Ag3 Ba2 O6 Sr1 in C2/m by MACE-MPA-0 (machine-learned potential) -> cell volume (24 atoms) 404.4 Å³
AuCu3-type LuPd3 by r2SCAN0 -> cell volume (4 atoms) 66.00 Å³, volume per atom 16.50 Å³
Li2 Sn1 Zn1 in F-43m by PBE -> cell volume 277.4 Å³, number of atoms in the cell 16
Ga1 In3 N4 in P-43m by HISS -> cell volume 112.3 Å³, number of formula units Z 1
H1 Li4 N1 in I41/a by r2SCAN -> cell volume (Z = 4) 229.4 Å³
Au2 Bi1 Cu2 In1 in I4mm by MACE-MPA-0 (machine-learned potential) -> cell volume 236.5 Å³, number of atoms in the cell 12
Al3 N6 Sc2 Y1 in P2/m by PBE -> cell volume 133.6 Å³, number of atoms in the cell 12, volume per atom 11.13 Å³
Cu2 Gd1 Mg5 in Immm by PBE -> cell volume (16 atoms) 339.8 Å³, volume per atom 21.24 Å³
Al1 In1 Sb2 in P3m1 by SevenNet-l3i5 (machine-learned potential) -> cell volume 132.5 Å³, number of formula units Z 1
Ga1 In1 Lu1 Y1 in P4mm by rSCAN -> cell volume (Z = 1) 94.63 Å³
Ta2Ti4C3 in P3m1 by PBEsol -> cell volume (9 atoms) 117.6 Å³
GeSi7 in Pm by LAK -> cell volume 166.3 Å³, number of atoms in the cell 8
Ca1 F5 Mo1 in C2/c by r2SCAN+U -> cell volume (Z = 4) 444.6 Å³, volume per atom 15.88 Å³
Ba1 Ge1 P1 Rh2 in I4mm by BEEF-vdW -> cell volume 212.9 Å³, number of atoms in the cell 10
Cu1 Mn1 S2 Tl1 in I-4m2 by r2SCAN -> cell volume (10 atoms) 205.9 Å³
As1 Sb1 Si1 Zn1 in R3m by PET-MAD-S 1.6 (machine-learned potential) -> cell volume (hexagonal axes, 12 atoms) 296.2 Å³
N4 Si3 in P2/m by r2SCAN -> cell volume (Z = 2) 156.5 Å³, volume per atom 11.18 Å³
RbOH·4H2O in Cmm2 by r2SCAN+rVV10 -> cell volume 241.2 Å³, number of atoms in the cell 30
Br1 Ca2 Sb1 in P-6m2 by PBEsol -> cell volume 145.5 Å³, number of formula units Z 1
Ba3Sr in Pmm2 by HSE06 -> cell volume (4 atoms) 261.1 Å³
I4 Ta1 in C2/m by r2SCAN+rVV10 -> cell volume (20 atoms) 722.2 Å³
Hg6 S2 Se1 Te3 in P31m by r2SCAN -> cell volume 375.3 Å³, number of atoms in the cell 12, volume per atom 31.28 Å³
Cd1 Mg1 Se2 in P-4m2 by HSE06 -> cell volume 110.4 Å³, number of formula units Z 1
Heusler AuAgZn2 by HSE12 -> cell volume 252.6 Å³, number of atoms in the cell 16